r2SCAN gives hexagonal YRh<sub>6</sub>Ge<sub>4</sub> [No. 187] a G of 82.6 GPa, an elastic modulus of 218 GPa, a transverse contraction ratio of 0.32, a calculated density of 9.80 g/cc, an incompressibility K of 197 GPa and a universal anisotropy of 0.14. r2SCAN predicts that cubic Sc<sub>4</sub>Ir<sub>7</sub>Ge<sub>6</sub> [No. 229] has an electric field gradient V<sub>zz</sub> at Sc of 7.57 ×10²¹ V/m², an EFG asymmetry (Sc) of 0.00, an unsigned quadrupole coupling constant (QCC) of Sc of 40.3 MHz, a highest pure quadrupole resonance frequency of scandium of 8.63 MHz, an electric field gradient V<sub>zz</sub> at Ge of -1.55 ×10²¹ V/m² and an EFG asymmetry (Ge) of 0.00.